CsTbS2 (R-3m) / r2SCAN+rVV10 / G 29 GPa / Young's modulus E 72 GPa
calcium gallium oxide Ca₆Ga₂O (P2₁/c, monoclinic) / r2SCAN / formation energy from the elements -0.9 eV per atom
wurtzite AlN (P6₃mc, hexagonal), Ge_Al, at the chemical potential limit most favorable to the defect / r2SCAN with HSE06 band edges / defect formation energy E^f for a mid-gap Fermi level 0.87 eV
indium vanadium oxide In₂VO₅ (Pna2₁, orthorhombic) / HSE06 / magnitude of the largest V magnetic moment within atomic spheres 0.74 μB
fluorite CaF₂ (110) grown on tetragonal ZnSnP₂ (110) / r2SCAN+rVV10 / work of separation per unit area 0.791 J/m² / minimum interfacial distance 2.13 Å / interface dipole -1.97 eV
NiCu₄ intermetallic (I4/mmm, tetragonal), Cu_Ni×, Ni-rich limit, 25-atom supercell / r2SCAN (remark: doubtful: the cells may be in different spin or electronic states, so their differences needn't come from the stated change) / E_f -0.2 eV
In₂CrSbO₈ (Cmmm, orthorhombic) / r2SCAN+U and HSE06 / static k value 44
iron cobalt phosphide FeCoP (P6̄2m, hexagonal) / r2SCAN with spin-orbit coupling, self-consistent / magnetic anisotropy energy density K calculated self-consistently with r²SCAN -0.13 MJ/m³ / magnetocrystalline anisotropy energy (MAE) per magnetic atom from self-consistent r²SCAN calculations -0.026 meV
zinc-blende SiC / r2SCAN with spin–orbit coupling / intrinsic S at 900 K -363 uV/K
rubidium scandium indium bromide RbScIn₂Br₆ (R3̄, rhombohedral) / r2SCAN+rVV10 / hole effective mass in the ab plane 2.2 m_0 / hole mass parallel to the c-axis 11 m_0
TiCoAs (Pnma) / r2SCAN / formation energy from the elements -0.8 eV per atom
C₄H₁₂Cl₃N₄O₂Rh (P1̄, triclinic) / r2SCAN with spin–orbit coupling / valence-band spin-splitting energy 0.00 meV / k-linear spin-splitting coefficient of the valence band 0.00 eV Å / SOC-induced conduction-band spin splitting 0.00 meV / spin-splitting coefficient αCB 0.00 eV Å